DFT results

r²SCAN run on Y5MgIn3 (No. 193) finished: plasma frequency = 1.87 eV, rms Fermi velocity = 2.60 ×10⁵ m/s, resistivity times mean free path = 40.4 ×10⁻¹⁶ Ω m², lowest plasma frequency = 1.43 eV, highest plasma frequency = 2.53 eV, resistivity times mean free path along best axis = 23.6 ×10⁻¹⁶ Ω m²
r²SCAN run on Ni4In (No. 87) finished: plasma frequency = 5.06 eV, rms Fermi velocity = 3.49 ×10⁵ m/s, resistivity times mean free path = 9.59 ×10⁻¹⁶ Ω m², lowest plasma frequency = 5.05 eV, highest plasma frequency = 5.06 eV, resistivity times mean free path along best axis = 8.76 ×10⁻¹⁶ Ω m²
r²SCAN run on Sc6SiP2Te3 (No. 12) finished: plasma frequency = 3.38 eV, rms Fermi velocity = 5.23 ×10⁵ m/s, resistivity times mean free path = 23.3 ×10⁻¹⁶ Ω m², lowest plasma frequency = 2.21 eV, highest plasma frequency = 3.93 eV, resistivity times mean free path along best axis = 17.1 ×10⁻¹⁶ Ω m²
r²SCAN run on Mn5FeCo4 (P4/mmm) finished: plasma frequency = 3.21 eV, rms Fermi velocity = 2.63 ×10⁵ m/s, resistivity times mean free path = 14.9 ×10⁻¹⁶ Ω m², lowest plasma frequency = 2.73 eV, highest plasma frequency = 3.42 eV, resistivity times mean free path along best axis = 12.7 ×10⁻¹⁶ Ω m²
r²SCAN run on Ba2Rh2Ga3 (No. 12) finished: plasma frequency = 3.21 eV, rms Fermi velocity = 4.40 ×10⁵ m/s, resistivity times mean free path = 22.7 ×10⁻¹⁶ Ω m², lowest plasma frequency = 2.71 eV, highest plasma frequency = 3.83 eV, resistivity times mean free path along best axis = 17.2 ×10⁻¹⁶ Ω m²
r²SCAN run on Ca2PtAg (No. 11) finished: plasma frequency = 3.93 eV, rms Fermi velocity = 6.24 ×10⁵ m/s, resistivity times mean free path = 21.3 ×10⁻¹⁶ Ω m², lowest plasma frequency = 3.28 eV, highest plasma frequency = 4.40 eV, resistivity times mean free path along best axis = 17.6 ×10⁻¹⁶ Ω m²
r²SCAN run on CuAu6Zn5 (No. 65) finished: plasma frequency = 8.78 eV, rms Fermi velocity = 13.5 ×10⁵ m/s, resistivity times mean free path = 8.86 ×10⁻¹⁶ Ω m², lowest plasma frequency = 8.57 eV, highest plasma frequency = 8.89 eV, resistivity times mean free path along best axis = 8.66 ×10⁻¹⁶ Ω m²
r²SCAN run on ScZrZn6 (P-6m2) finished: plasma frequency = 3.97 eV, rms Fermi velocity = 5.34 ×10⁵ m/s, resistivity times mean free path = 18.5 ×10⁻¹⁶ Ω m², lowest plasma frequency = 3.90 eV, highest plasma frequency = 4.12 eV, resistivity times mean free path along best axis = 15.2 ×10⁻¹⁶ Ω m²
r²SCAN run on Ca2LaRhO6 (P21/c) finished: plasma frequency = 0.52 eV, rms Fermi velocity = 1.00 ×10⁵ m/s, resistivity times mean free path = 210 ×10⁻¹⁶ Ω m², lowest plasma frequency = 0.42 eV, highest plasma frequency = 0.57 eV, resistivity times mean free path along best axis = 179 ×10⁻¹⁶ Ω m²
r²SCAN run on LaNi2Ga3 (Cmcm) finished: plasma frequency = 3.20 eV, rms Fermi velocity = 3.79 ×10⁵ m/s, resistivity times mean free path = 19.8 ×10⁻¹⁶ Ω m², lowest plasma frequency = 2.98 eV, highest plasma frequency = 3.53 eV, resistivity times mean free path along best axis = 17.4 ×10⁻¹⁶ Ω m²
r²SCAN run on IrBe2 (No. 63) finished: plasma frequency = 5.90 eV, rms Fermi velocity = 8.60 ×10⁵ m/s, resistivity times mean free path = 12.6 ×10⁻¹⁶ Ω m², lowest plasma frequency = 4.57 eV, highest plasma frequency = 7.91 eV, resistivity times mean free path along best axis = 7.56 ×10⁻¹⁶ Ω m²
r²SCAN run on Nb5GaGe2 (No. 140) finished: plasma frequency = 2.79 eV, rms Fermi velocity = 2.85 ×10⁵ m/s, resistivity times mean free path = 19.6 ×10⁻¹⁶ Ω m², lowest plasma frequency = 2.55 eV, highest plasma frequency = 3.23 eV, resistivity times mean free path along best axis = 15.2 ×10⁻¹⁶ Ω m²
r²SCAN run on BiPtTeO6 (No. 163) finished: plasma frequency = 2.29 eV, rms Fermi velocity = 3.82 ×10⁵ m/s, resistivity times mean free path = 36.2 ×10⁻¹⁶ Ω m², lowest plasma frequency = 2.26 eV, highest plasma frequency = 2.36 eV, resistivity times mean free path along best axis = 34.2 ×10⁻¹⁶ Ω m²
r²SCAN run on ScHfN2 (R-3m) finished: plasma frequency = 6.63 eV, rms Fermi velocity = 9.42 ×10⁵ m/s, resistivity times mean free path = 10.8 ×10⁻¹⁶ Ω m², lowest plasma frequency = 6.54 eV, highest plasma frequency = 6.81 eV, resistivity times mean free path along best axis = 10.2 ×10⁻¹⁶ Ω m²
r²SCAN run on RhCu5Au2 (I4/mmm) finished: plasma frequency = 4.19 eV, rms Fermi velocity = 6.09 ×10⁵ m/s, resistivity times mean free path = 19.2 ×10⁻¹⁶ Ω m², lowest plasma frequency = 4.05 eV, highest plasma frequency = 4.27 eV, resistivity times mean free path along best axis = 18.6 ×10⁻¹⁶ Ω m²
r²SCAN run on B11 TiAu (P4/nmm) finished: plasma frequency = 4.07 eV, rms Fermi velocity = 4.60 ×10⁵ m/s, resistivity times mean free path = 14.0 ×10⁻¹⁶ Ω m², lowest plasma frequency = 3.04 eV, highest plasma frequency = 4.50 eV, resistivity times mean free path along best axis = 11.4 ×10⁻¹⁶ Ω m²
r²SCAN run on Ca2Ga2Al (No. 12) finished: plasma frequency = 3.04 eV, rms Fermi velocity = 4.57 ×10⁵ m/s, resistivity times mean free path = 26.0 ×10⁻¹⁶ Ω m², lowest plasma frequency = 2.16 eV, highest plasma frequency = 4.02 eV, resistivity times mean free path along best axis = 15.0 ×10⁻¹⁶ Ω m²
r²SCAN run on Ho7Co6Sn23 (P-3m1) finished: plasma frequency = 1.89 eV, rms Fermi velocity = 3.40 ×10⁵ m/s, resistivity times mean free path = 52.8 ×10⁻¹⁶ Ω m², lowest plasma frequency = 1.70 eV, highest plasma frequency = 2.22 eV, resistivity times mean free path along best axis = 42.3 ×10⁻¹⁶ Ω m²
r²SCAN run on V4Ga3Al2 (No. 12) finished: plasma frequency = 2.20 eV, rms Fermi velocity = 3.01 ×10⁵ m/s, resistivity times mean free path = 32.7 ×10⁻¹⁶ Ω m², lowest plasma frequency = 1.17 eV, highest plasma frequency = 2.96 eV, resistivity times mean free path along best axis = 19.2 ×10⁻¹⁶ Ω m²
r²SCAN run on half-Heusler DyAuPb finished: plasma frequency = 0.31 eV, rms Fermi velocity = 2.24 ×10⁵ m/s
r²SCAN run on Mg2Pt5Cu (No. 139) finished: plasma frequency = 5.85 eV, rms Fermi velocity = 5.93 ×10⁵ m/s, resistivity times mean free path = 9.25 ×10⁻¹⁶ Ω m², lowest plasma frequency = 5.71 eV, highest plasma frequency = 5.92 eV, resistivity times mean free path along best axis = 8.96 ×10⁻¹⁶ Ω m²
r²SCAN run on Nb2W2Mo3 (No. 12) finished: plasma frequency = 6.77 eV, rms Fermi velocity = 7.89 ×10⁵ m/s, resistivity times mean free path = 9.07 ×10⁻¹⁶ Ω m², lowest plasma frequency = 6.41 eV, highest plasma frequency = 7.16 eV, resistivity times mean free path along best axis = 8.29 ×10⁻¹⁶ Ω m²
r²SCAN run on Ta5Cu (No. 65) finished: plasma frequency = 5.10 eV, rms Fermi velocity = 4.08 ×10⁵ m/s, resistivity times mean free path = 8.25 ×10⁻¹⁶ Ω m², lowest plasma frequency = 4.47 eV, highest plasma frequency = 5.83 eV, resistivity times mean free path along best axis = 6.23 ×10⁻¹⁶ Ω m²
r²SCAN run on NbVFe2 (No. 123) finished: plasma frequency = 4.93 eV, rms Fermi velocity = 4.10 ×10⁵ m/s, resistivity times mean free path = 8.81 ×10⁻¹⁶ Ω m², lowest plasma frequency = 4.12 eV, highest plasma frequency = 5.29 eV, resistivity times mean free path along best axis = 7.75 ×10⁻¹⁶ Ω m²